According to DFT-PBEsol, Pt2SnSi2 (space group No. 194) has a heat of formation of -0.60 eV/atom.

At the BEEF-vdW level, In2Ga2AlSb5 (space group No. 160) shows a heat of formation of -0.12 eV/atom.

At the DFT-r2SCAN level, Ni12SnSb3 (space group No. 123) shows a heat of formation of -0.10 eV/atom.

At the WC level, Na2TiCl6 (space group No. 164) (remark: doubtful: it includes the strain energy of another functional's geometry) shows a heat of formation of -1.67 eV/atom.

At the HSE06+D3 level, LuBiPo3 (space group R3m) shows a heat of formation of -0.68 eV/atom.

At the r2SCAN+U level, GaVO3 (space group No. 148) shows a heat of formation of -2.32 eV/atom.

According to revTPSS, AuSnSb (space group No. 198) (remark: doubtful: it includes the strain energy of another functional's geometry) has a heat of formation of -0.13 eV/atom.

At the MS-B86bl level, MgLa2FeO6 (space group C2/m) (remark: doubtful: it includes the strain energy of another functional's geometry) shows a heat of formation of -2.63 eV/atom.

According to r2SCAN+D3, monoclinic double perovskite Sr2YbNbO6 has a heat of formation of -3.34 eV/atom.

According to DFT-r2SCAN, Sr2NiPdAs4 (space group No. 38) has a heat of formation of -0.84 eV/atom.

According to MACE-MPA-0 (machine-learned potential), ZrTiGe2O8 (space group I-4m2) (1 + 1 superlattice) has a heat of formation of -2.48 eV/atom.

At the r2SCAN+rVV10 level, Ba6Pt2HI3 (space group No. 12) shows a heat of formation of -1.21 eV/atom.

According to PET-MAD-S 1.6 (machine-learned potential), SrHg2P2 (space group P-3m1) has a heat of formation of -0.44 eV/atom.

According to DFT-PBEsol, Ba2MgS2BrCl (space group No. 107) has a heat of formation of -2.09 eV/atom.

At the DFT-r2SCAN level, TiAu2In (space group No. 123) shows a heat of formation of -0.35 eV/atom.

At the DFT-PBEsol level, MgYPd4 (space group F-43m) shows a heat of formation of -0.70 eV/atom.

According to r2SCAN+rVV10, KLi2CeSb2 (space group No. 164) has a heat of formation of -0.93 eV/atom.

According to DFT-r2SCAN, LiPt3Be2 (space group No. 123) has a heat of formation of -0.75 eV/atom.

According to DFT-r2SCAN, Dy3GaO6 (space group No. 36) has a heat of formation of -3.49 eV/atom.

According to DFT-HSE06, In2TiF6 (space group P-3m1) has a heat of formation of -2.77 eV/atom.

According to DFT-r2SCAN, P2O5 (space group Fdd2) has a heat of formation of -2.11 eV/atom. When it is measured, the formation enthalpy is -3096 kJ/mol for P4O10 (orthorhombic, 298 K).

According to DFT-PBEsol, In2Al3NP4 (space group No. 160) has a heat of formation of -0.33 eV/atom.

According to DFT-HSE06, BaCuSn3 (space group No. 107) has a heat of formation of -0.42 eV/atom.

According to optPBE-vdW, BaSmPt4 (space group F-43m) has a heat of formation of -0.89 eV/atom.

At the r2SCAN+rVV10 level, La6SnTe7 (space group P21) shows a heat of formation of -1.78 eV/atom.

At the r2SCAN+D3(BJ) level, BiSb3Te3 (space group R-3m) shows a heat of formation of -0.13 eV/atom.

At the DFT (LDA) level, CdCu3O4 (space group R3m) (remark: doubtful: it includes the strain energy of another functional's geometry) shows a heat of formation of -0.72 eV/atom.

According to DFT-PBEsol, TlAlPAs (space group No. 160) has a heat of formation of -0.11 eV/atom.

According to DFT-PBEsol, LiTi4N4 (space group I4/m) has a heat of formation of -1.65 eV/atom.

According to r2SCAN+rVV10, orthorhombic SiP2 (space group No. 55) has a heat of formation of -0.15 eV/atom.

According to TPSS, CaGe4O9 (space group No. 5) (remark: doubtful: it includes the strain energy of another functional's geometry) has a heat of formation of -1.86 eV/atom.

According to PET-OMAD-S (machine-learned potential), InAl4N3As2 (space group No. 119) has a heat of formation of -0.68 eV/atom.